Within r2SCAN, Np2IrGa8 [P4/mmm] is found to have a total magnetic moment per formula unit of 0.00 Bohr magnetons. Ru-1212 (Ru-1212) [P4/mmm, No. 123] was studied in r2SCAN, where its net moment equals 0.00 μB/formula unit. Within r2SCAN+rVV10, AgZn2InTe4 [I-4, No. 82] is found to have a magnetic moment per formula unit of 0.00 μB. Within r2SCAN, BaHf2NbN5 [Immm, No. 71] is found to have a magnetic moment of 0.00 μB/formula unit. MnVS4 [P2/m, No. 10] was studied in r2SCAN+rVV10, where its total magnetic moment equals 4.01 μB per formula unit. K2NiTeO6 [P-3m1, No. 164] was studied in r2SCAN+U, where its total magnetic moment equals 0.00 μB/formula unit. FeAg2Cu3Sn6 [P3m1, No. 156] was studied in PBEsol (remark: another spin order may be lower), where its net magnetic moment equals 1.74 μB per formula unit. CaEuN [R3m, No. 160] was studied in r2SCAN+rVV10 (remark: the magnetic order is undecided), where its total magnetic moment equals 0.00 μB/formula unit. Within AM05, Heusler Co2MnGe is found to have a total spin moment of 5.0 μB per formula unit. Within r2SCAN, TaCuSi [Pnma, No. 62] is found to have a total magnetic moment of 0.00 μB/formula unit. Within HSE03, Fe3Al4 [C2/m, No. 12] (remark: other calculations of this phase find no net moment) is found to have a total spin moment of 6.47 μB per formula unit. MnPt3 [P6_3/mmc, No. 194] was studied in PBEsol, where its total magnetic moment per formula unit equals 3.99 Bohr magnetons. Within vdW-DF2, Rb2NaFeBr6 [Fm-3m] (remark: not the ground state) is found to have a net magnetic moment of 5.0 μB per formula unit. Within r2SCAN, TiIrAl [Pnma, No. 62] is found to have a total magnetic moment per formula unit of 0.00 Bohr magnetons. Within PBEsol, ScMnAu2 [P4/mmm] (remark: not the ground state) is found to have a total magnetic moment per formula unit of 3.63 μB. CaMn(SeO4)2 [R-3] was studied in r2SCAN+U, where its net moment equals 5.00 μB/formula unit. SnB6 [R-3m] was studied in r2SCAN, where its total magnetic moment per formula unit equals 0.00 μB. HfTiN2 [R-3m, No. 166] was studied in PBEsol, where its total magnetic moment per formula unit equals 0.00 Bohr magnetons. Within r2SCAN, Ca3Ni2O7 [Cmc2_1, No. 36] is found to have a total magnetic moment per formula unit of 0.00 μB. Co5Al4Ge [P4/mmm, No. 123] was studied in r2SCAN (remark: other calculations of this phase find no net moment), where its magnetic moment equals 1.60 μB per formula unit. Within r2SCAN+U, CaNi2(BO3)2 [Pnnm] is found to have a magnetic moment per formula unit of 0.00 μB. Within PBE, ScCo2Al [Fm-3m, No. 225] is found to have a magnetic moment of 0.00 μB/formula unit. Within r2SCAN+D3(BJ)-ATM, BaSrTiRuO6 [F-43m, No. 216] (remark: another spin order may be lower) is found to have a magnetic moment of 2.0 μB/formula unit. Rb2MnOsH6 [P-3m1, No. 164] was studied in r2SCAN+rVV10, where its net moment equals 0.00 μB/formula unit. Within PBEsol, RuPt6Ni [P4/mmm] (remark: another spin order may be lower) is found to have a magnetic moment per formula unit of 0.67 μB. Tl4SrV2O8 [P2_1, No. 4] was studied in r2SCAN+rVV10, where its magnetic moment equals 0.00 μB per formula unit. Li2CuB [P-3m1, No. 164] was studied in r2SCAN+rVV10, where its magnetic moment per formula unit equals 0.00 μB. Within r2SCANh, Li3Nb2VO6 [Cmcm] is found to have a total magnetic moment of 0.00 μB per formula unit. Within r2SCAN+rVV10, InMo3Te3 [P6_3/m, No. 176] is found to have a net magnetic moment of 0.00 μB/formula unit. Mn2TeO6 [P312, No. 149] was studied in r2SCAN, where its total magnetic moment equals 0.00 μB per formula unit. Within r2SCAN+U, Sr3CaMnO6 [R-3c] is found to have a magnetic moment of 0.00 μB per formula unit. Within r2SCAN, Sc3P2 [Pnma, No. 62] is found to have a magnetic moment of 0.00 μB per formula unit.